kosmochlor (NaCrSi2O6) by r²SCAN → volume of the conventional unit cell 420.0 Å³, number of atoms in the cell 40, volume per atom 10.50 Å³
Ca2Pd2Cu in Immm by PET-OMAD-S (machine-learned potential) → volume of the conventional unit cell 199.6 Å³, number of formula units Z 2
Ca2W2N5 in C2/m by r²SCAN → volume of the conventional unit cell (18 atoms) 261.5 Å³
V4ZnAlC2 in P-6m2 by r²SCAN+D3(BJ) → volume of the conventional unit cell 93.16 Å³, number of formula units Z 1
RbAu3S2 in P-3m1 by r²SCAN+rVV10 → volume of the conventional unit cell (6 atoms) 158.3 Å³
silicon carbide in P3m1 by LDA → volume of the conventional unit cell 63.33 Å³, number of atoms in the cell 6, volume per atom 10.56 Å³
Ag5I4Br in Immm by r²SCAN+rVV10 → volume of the conventional unit cell 541.2 Å³, number of atoms in the cell 20
SnZrTi2O8 in P422 by r²SCAN → volume of the conventional unit cell 126.0 Å³, number of atoms in the cell 12
RbO3I in R3m by PBEsol → volume of the conventional unit cell (hexagonal axes) 269.8 Å³, number of formula units Z 3
BaSrY26Zn5S23 in P4/mmm by r²SCAN → volume of the conventional unit cell 1254 Å³, number of formula units Z 1
MgLiP in P4/nmm by HSE12 → volume of the conventional unit cell (Z = 2) 94.36 Å³, volume per atom 15.73 Å³
ScMgPt2 in Fm-3m by r²SCAN → volume of the conventional unit cell 266.4 Å³, number of formula units Z 4, volume per atom 16.65 Å³
ScPuS3 in Pnma by r²SCAN+rVV10 → volume of the conventional unit cell (Z = 4) 432.8 Å³, volume per atom 21.64 Å³
BeCd2Te3 in Cc by LDA → volume of the conventional unit cell (Z = 4) 688.0 Å³
CsFeCl4 in Cmcm by r²SCAN+U+rVV10 → volume of the conventional unit cell 715.0 Å³, number of formula units Z 4, volume per atom 29.79 Å³
yttrium niobate in P-4m2 by PBEsol → volume of the conventional unit cell (Z = 1) 67.61 Å³, volume per atom 11.27 Å³
Ru2Ir7C in P3m1 by r²SCAN → volume of the conventional unit cell 132.4 Å³, number of atoms in the cell 10
Cd3SeTe2 in I-4m2 by PBEsol → volume of the conventional unit cell (Z = 2) 385.8 Å³
Ti3VCr2N2 in P-3m1 by PBEsol → volume of the conventional unit cell 184.8 Å³, number of atoms in the cell 16
AlSbP2Cl2 in P2/m by PBE → volume of the conventional unit cell 139.1 Å³, number of formula units Z 1
InAl3AsSb3 in P3m1 by SCAN → volume of the conventional unit cell 232.4 Å³, number of atoms in the cell 8
ScGa2Al2 in I4/mmm by r²SCAN (remark: doubtful: two programs disagree under PBEsol) → volume of the conventional unit cell (10 atoms) 178.2 Å³
LiNbRhTl in F-43m by PET-MAD-S 1.6+D3(BJ) (machine-learned potential) → volume of the conventional unit cell (Z = 4) 254.0 Å³
InGa2AlP2As2 in Pm by PET-OMAD-S (machine-learned potential) → volume of the conventional unit cell (8 atoms) 181.3 Å³, volume per atom 22.67 Å³
Cs3AlBi2 in Ibam by PBE → volume of the conventional unit cell (Z = 4) 1199 Å³
WPt3In2 in P4/mmm by HSEsol → volume of the conventional unit cell (Z = 1) 97.54 Å³
Sr3Hf2SnO9 in P-3m1 by PBEsol → volume of the conventional unit cell 204.3 Å³, number of formula units Z 1
BaInSnH in P3m1 by PBEsol → volume of the conventional unit cell 102.0 Å³, number of formula units Z 1
Ga5AlAs6 in Cm by PBEsol → volume of the conventional unit cell (Z = 2) 545.8 Å³
rock-salt tin monotelluride by AM05 → volume of the conventional unit cell 250.0 Å³, number of atoms in the cell 8
TlV3O8 in Pc by r²SCAN → volume of the conventional unit cell 435.8 Å³, number of formula units Z 2
BC3 in P6/mmm by r²SCAN+rVV10 → volume of the conventional unit cell (8 atoms) 84.64 Å³, volume per atom 10.58 Å³